With HSE06, we obtain for La2W3O12 (C2/c, no. 15) a net magnetic moment of 0.00 μB per atom.